Computed values

MnSO₃ (#14) was studied in r²SCAN+U, where its elastic tensor component C44 equals 22.5 GPa, its elastic tensor component C55 equals 20.6 GPa, its elastic tensor component C66 equals 17.8 GPa, its elastic tensor component C15 equals 4.6 GPa, its elastic tensor component C25 equals 1.7 GPa and its elastic tensor component C35 equals 4.2 GPa.
Y₃Pd₂Zn₇ intermetallic (#166) was studied in r2SCAN, where its elastic tensor component C11 equals 141 GPa, its elastic tensor component C12 equals 65.7 GPa, its elastic tensor component C13 equals 62.7 GPa, its elastic tensor component C33 equals 153 GPa, its elastic tensor component C44 equals 29.5 GPa and its elastic tensor component C14 equals -1.6 GPa.
Within r2SCAN, ZnS₂O₇ (#2) is found to have an elastic tensor component C45 of -6.1 GPa, an elastic tensor component C46 of -2.2 GPa and an elastic tensor component C56 of 3.3 GPa.
Within r2SCAN, YbCuBi (P63/mmc) is found to have an elastic tensor component C11 of 117 GPa, an elastic tensor component C12 of 61.0 GPa, an elastic tensor component C13 of 31.6 GPa, an elastic tensor component C33 of 54.3 GPa and an elastic tensor component C44 of 32.9 GPa.